| compound | symmetry | system | functional | electronic heat capacity coefficient γ [mJ/(mol K²)] |
|---|---|---|---|---|
| MoCo$_{3}$Si$_{4}$ | #146 | - | PBEsol+DMFT | 16.864 |
| Fe2CoB2 | Immm | at 10 GPa | PBEsol+DMFT | 36.490 |
| Sr$_{2}$Cu$_{2}$O$_{5}$ | #55 | - | PBEsol+DMFT | 3.294 |
| WRu$_{2}$Zn | #225 | - | PBEsol+DMFT | 1.396 |
| MoMnIrNi | #47 | - | PBEsol+DMFT | 36.296 |
| Cu$_{2}$VTeS$_{3}$ | #8 | - | PBEsol+DMFT | 11.662 |
| YTi$_{2}$As$_{3}$ | #139 | - | PBEsol+DMFT | 13.590 |
| Ti$_{4}$MoBi | #12 | - | PBEsol+DMFT | 9.720 |
| CaNi$_{2}$Si$_{2}$N | #139 | - | PBEsol+DMFT | 4.722 |
| RuIr$_{3}$Co | - | (001)-oriented slab, about 10 Å thick (on the ordered crystal's own axes), with Rh for the outermost Ir | PBEsol+DMFT | 27.305 |
| Pt7Pd | Fm-3m | - | PBEsol+DMFT | 32.952 |
| ScRhGa | Pnma | - | PBEsol+DMFT | 5.217 |
| CuCo$_{3}$Al$_{2}$ | #123 | - | PBEsol+DMFT | 18.564 |
| V$_{5}$Se$_{2}$S$_{2}$(001) | #12 | 6.4 Å film | PBEsol+DMFT | 52.470 |
| Cr$_{3}$Ge | #223 | - | PBEsol+DMFT | 9.232 |
| Co$_{2}$NiCdN | #123 | - | PBEsol+DMFT | 53.45 |
| PtPd | #187 | - | PBEsol+DMFT | 9.188 |
| Ti$_{4}$CoBi$_{2}$(101) | #140 | 6.5 Å film | PBEsol+DMFT | 28.126 |
| Pt2Ni5 | C2/m | (100) surface, 4.0 Å film | PBEsol+DMFT | 225.12 |
| Mo$_{3}$Rh$_{2}$Cu$_{3}$ | #155 | - | PBEsol+DMFT | 22.328 |
| α-AuTi3 | Pm-3m | - | PBEsol+DMFT | 22.112 |
| Pd$_{3}$In(0001) | #194 | 6.8 Å film | PBEsol+DMFT | 4.404 |
| TiPt$_{2}$Al | #123 | -1% biaxial strain in the (001) plane | PBEsol+DMFT | 7.048 |
| V$_{3}$MoS$_{5}$Se$_{3}$ | #156 | on the lattice of W3MoS5Se3 | PBEsol+DMFT | 40.52 |